At the r2SCAN+rVV10 level, a-Si26Ti4.8Ca3.8O65.4 (remark: a learned potential made the glass) shows a density of 2.499 g/cm³, a Young's modulus of 62.664 GPa, a mean coordination of the cations of 4.322, a mean bond length of 1.780 Å and a formation energy of -3.047 eV/atom.

At the r2SCAN+rVV10 level, amorphous Al<sub>0.85</sub>W<sub>0.15</sub>O<sub>1.72</sub> (remark: a learned potential made the glass) shows a density of 4.07 g/cm³.

According to a learned potential, amorphous Se<sub>0.61</sub>Ge<sub>0.16</sub>Sb<sub>0.12</sub>Ga<sub>0.11</sub> has a density of 4.652 g/cm³, a number density of 34.133 atoms/nm³ and a mean coordination of 2.832.

At the r2SCAN+rVV10 level, trigonal ScY<sub>2</sub>N<sub>3</sub> in P-3m1, no. 164 shows a density of 5.44 g/cm³, an energy above competing phases of 51 meV/atom and a cohesive energy of 6.61 eV/atom.

According to r2SCAN, Sr5Ca in Pmmn has a density of 2.43 g/cm³.

At the r2SCAN level, Ca2Y2HfSi3O13 in P21/m shows a density of 4.85 g/cm³, an energy above competing phases of 12 meV/atom and a cohesive energy of 6.81 eV/atom.

According to r2SCAN+rVV10, rhombohedral bismuth arsenide in R3m, no. 160 has a density of 8.46 g/cm³, an energy above competing phases of -46 meV/atom, a cohesive energy of 2.85 eV/atom and a states at Fermi level of 0.02 per eV per atom.

According to r2SCAN, Ca3Ni3Al in Cmcm has a density of 3.83 g/cm³, an energy above competing phases of 40 meV/atom, a cohesive energy of 3.62 eV/atom and a states at Fermi level of 0.51 per eV per atom.

At the rev-vdW-DF2 level, tetragonal SrTl<sub>2</sub>Te<sub>2</sub> in P4/nmm, no. 129 shows a density of 7.08 g/cm³ and an energy above competing phases of 63 meV/atom.

At the r2SCAN level, trigonal HfAg<sub>2</sub>F<sub>8</sub> in P-3m1, no. 164 (remark: elastically unstable) shows a density of 5.51 g/cm³.

According to r2SCAN+rVV10, CuAuO(SeO3) in P-1 has a density of 7.22 g/cm³, an energy above competing phases of 78 meV/atom and a cohesive energy of 3.71 eV/atom.

At the r2SCAN level, trigonal Hf<sub>8</sub>Sc<sub>7</sub>Pb<sub>6</sub>N<sub>12</sub> in P-3m1, no. 164 shows a density of 9.98 g/cm³, an energy above competing phases of 68 meV/atom, a cohesive energy of 6.17 eV/atom and a states at Fermi level of 0.23 per eV per atom.

At the r2SCAN+rVV10 level, orthorhombic In<sub>2</sub>BiSe<sub>4</sub>I in Pnma, no. 62 shows a density of 6.19 g/cm³, an energy above competing phases of -1 meV/atom and a cohesive energy of 3.12 eV/atom.

At the r2SCAN level, orthorhombic AlInF<sub>4</sub> in Pmc2<sub>1</sub>, no. 26 shows a density of 4.28 g/cm³, an energy above competing phases of 27 meV/atom and a cohesive energy of 4.75 eV/atom.

At the HSE06 level, Al4Ga2Sb5As in R3 shows a density of 4.597 g/cm³, a mean distance to the nearest neighbour of 2.578 Å, a lattice constant a of 7.419 Å, a lattice constant c of 21.17 Å, a mean distance from Sb to its 4 nearest neighbours of 2.659 Å and a mean distance from As to its 4 nearest neighbours of 2.498 Å.

At the r2SCAN level, orthorhombic Co<sub>4</sub>Hf<sub>3</sub>Si<sub>4</sub> in Immm, no. 71 shows a density of 9.73 g/cm³, an energy above competing phases of 14 meV/atom, a cohesive energy of 5.89 eV/atom and a states at Fermi level of 0.44 per eV per atom.

According to r2SCAN+rVV10, hexagonal ZrYAsS<sub>5</sub> in P6<sub>3</sub>mc, no. 186 has a density of 3.77 g/cm³, an energy above competing phases of 138 meV/atom and a cohesive energy of 4.97 eV/atom.

According to r2SCAN+rVV10, NiRuTaTe2 in Pnma has a density of 9.81 g/cm³, an energy above competing phases of 66 meV/atom, a cohesive energy of 5.33 eV/atom and a states at Fermi level of 0.52 per eV per atom.

At the r2SCAN level, tetragonal PdRhLaSb<sub>2</sub> in P4/nmm, no. 129 shows a density of 8.82 g/cm³, a hydrostatic bulk modulus of 112 GPa and a longitudinal sound speed of 4.20 km/s.

According to r2SCAN, ZnCoF6 in R-3 has a density of 4.13 g/cm³, an energy above competing phases of -5 meV/atom and a cohesive energy of 3.54 eV/atom.

According to r2SCAN+U+rVV10, orthorhombic Ti<sub>2</sub>Rb<sub>3</sub>Br<sub>9</sub> in Cmc2<sub>1</sub>, no. 36 has a density of 4.02 g/cm³.

According to r2SCAN+rVV10, monoclinic NbTi<sub>4</sub>Te<sub>8</sub> in Cm, no. 8 has a density of 6.45 g/cm³, an energy above competing phases of 16 meV/atom, a cohesive energy of 4.37 eV/atom and a states at Fermi level of 0.33 per eV per atom.

According to r2SCAN, monoclinic Ga<sub>2</sub>Sc<sub>8</sub>Si in C2/m, no. 12 has a density of 3.70 g/cm³.

According to r2SCAN, tetragonal WSc<sub>3</sub>N<sub>5</sub> in I-4m2, no. 119 has a density of 5.72 g/cm³, a cohesive energy of 6.28 eV/atom and a states at Fermi level of 0.25 per eV per atom.

According to r2SCAN+rVV10, amorphous Zn<sub>0.5</sub>Ge<sub>0.3</sub>W<sub>0.2</sub>O<sub>1.7</sub> (remark: a learned potential made the glass) has a density of 5.50 g/cm³.

According to r2SCAN+rVV10, monoclinic RuAg<sub>3</sub>Cl<sub>6</sub> in C2, no. 5 has a density of 4.70 g/cm³, an energy above competing phases of 21 meV/atom and a cohesive energy of 3.12 eV/atom.

At the PBEsol level, monoclinic Pt<sub>3</sub>Mn<sub>6</sub>W<sub>2</sub>Mo in C2/m, no. 12 shows a density of 14.79 g/cm³, a mean distance to the nearest neighbour of 2.605 Å, a lattice constant a of 8.949 Å, a lattice constant b of 5.369 Å, a lattice constant c of 6.454 Å and a β of the conventional cell of 93.17 °.

At the r2SCAN+rVV10 level, orthorhombic KZC in Pna2<sub>1</sub>, no. 33 shows a density of 2.47 g/cm³.

At the r2SCAN level, VCuSi in C2/c shows a density of 6.30 g/cm³, an energy above competing phases of 63 meV/atom, a cohesive energy of 4.73 eV/atom and a states at Fermi level of 0.47 per eV per atom.

According to r2SCAN+U, rhombohedral FeNi<sub>2</sub>SbO<sub>6</sub> in R3, no. 146 has a density of 6.20 g/cm³ and an energy above competing phases of 21 meV/atom.

According to r2SCAN+rVV10, amorphous Hf<sub>0.67</sub>Al<sub>0.22</sub>Ti<sub>0.11</sub>O<sub>1.89</sub> (remark: a learned potential made the glass) has a density of 7.84 g/cm³.

According to r2SCAN+rVV10, cubic WCu<sub>3</sub>Te<sub>4</sub> in P-43m, no. 215 has a density of 7.43 g/cm³.